Calculated properties

Within r2SCAN+rVV10 with HSE06 band edges, the point defect V_Sb in ordered Ga0.5Al0.5Sb (No. 122) (optimal growth conditions for forming the defect) is found to have a defect formation energy at mid-gap of 2.83 eV.
Within r2SCAN with HSE06 band edges, the point defect C_As in ordered BeSiAs1.5P0.5 (No. 5) (Wyckoff position 4c at (0.25, 0.26, 0.77), growth conditions giving the defect its lowest formation energy) is found to have a defect formation energy at mid-gap of 1.59 eV.
Ba on K's site in K2TeI6 (P21/c) (in equilibrium with the phases into which the crystal would decompose) was studied in r2SCAN+rVV10 with HSE06 band edges (remark: further charges may be stable), where its defect formation energy at mid-gap equals 0.31 eV.
Within r2SCAN with HSE06 band edges, the point defect Sn_Ga in gallium oxide (Ga2O3) (No. 60) (optimal growth conditions for forming the defect) is found to have a defect formation energy at mid-gap of 0.03 eV.